First-principles data

Task: estimate the r2SCAN+U+rVV10 result for TlCu2MnCl8 (P-1).
Answer: Cu-site μ_spin magnitude (incl. SOC) 0.58 μB and Mn-site μ_spin magnitude (incl. SOC) 3.77 μB

Task: estimate the r²SCAN result for Ba2ThPuO6 (I4/m).
Answer: Pu-site μ_spin magnitude (incl. SOC) 3.46 μB

Q: What does r2SCAN+rVV10 give for Ca2Sc3Sb4 (P21/c)?
A: The Sc-site μ_spin magnitude (incl. SOC) is 0.20 μB and the total spin mag. moment incl. SO coupling is 0.97 μB per formula unit.

Task: estimate the r²SCAN result for Y2UPuO8 (Pmmm).
Answer: Pu-site μ_spin magnitude (incl. SOC) 3.41 μB and total spin mag. moment incl. SO coupling 3.83 μB per formula unit

Task: estimate the r²SCAN result for TaFe2Ni (P4/mmm).
Answer: Ta-site μ_spin magnitude (incl. SOC) 0.49 μB, Fe-site μ_spin magnitude (incl. SOC) 2.02 μB, Ni-site μ_spin magnitude (incl. SOC) 0.15 μB and total spin mag. moment incl. SO coupling 2.91 μB per formula unit

Q: What does r2SCAN+rVV10 give for Li2PbNpBr8 (P-1)?
A: The Np-site μ_spin magnitude (incl. SOC) is 2.82 μB and the total spin mag. moment incl. SO coupling is 2.88 μB per formula unit.

Task: estimate the r²SCAN result for Ti6TaIn (R-3m).
Answer: Ta-site μ_spin magnitude (incl. SOC) 0.51 μB and total spin mag. moment incl. SO coupling 5.52 μB per formula unit

Q: What does r²SCAN give for VSbO4 (P21/c)?
A: The V-site μ_spin magnitude (incl. SOC) is 1.52 μB.

Q: What does r2SCAN+rVV10 give for FrCoAmSe3 (Cmcm)?
A: The Co-site μ_spin magnitude (incl. SOC) is 2.32 μB, the Am-site μ_spin magnitude (incl. SOC) is 5.68 μB and the Se-site μ_spin magnitude (incl. SOC) is 0.14 μB.

Q: What does r2SCAN+rVV10 give for USn2F8 (C2/m)?
A: The U-site μ_spin magnitude (incl. SOC) is 1.57 μB and the total spin mag. moment incl. SO coupling is 1.92 μB per formula unit.

Task: estimate the r²SCAN result for K3NaPu2O6 (C2/c).
Answer: Pu-site μ_spin magnitude (incl. SOC) 3.44 μB and total spin mag. moment incl. SO coupling 7.71 μB per formula unit

Task: estimate the r²SCAN result for RhPt6Zn (P4/mmm).
Answer: Rh-site μ_spin magnitude (incl. SOC) 0.82 μB, Pt-site μ_spin magnitude (incl. SOC) 0.21 μB and total spin mag. moment incl. SO coupling 2.00 μB per formula unit

Q: What does r²SCAN give for Fr3AmSb2O6 (P-3m1)?
A: The Am-site μ_spin magnitude (incl. SOC) is 5.28 μB and the total spin mag. moment incl. SO coupling is 5.82 μB per formula unit.

Task: estimate the r²SCAN result for Ca2RhHfO6 (P21/c).
Answer: Rh-site μ_spin magnitude (incl. SOC) 0.51 μB and total spin mag. moment incl. SO coupling 0.98 μB per formula unit

Q: What does r2SCAN+rVV10 give for YScBiTe (R3m)?
A: The Y-site μ_spin magnitude (incl. SOC) is 0.22 μB and the total spin mag. moment incl. SO coupling is 0.69 μB per formula unit.

Q: What does r2SCAN+U give for Na2CaPuF8 (I-4m2)?
A: The Pu-site μ_spin magnitude (incl. SOC) is 3.43 μB and the total spin mag. moment incl. SO coupling is 3.85 μB per formula unit.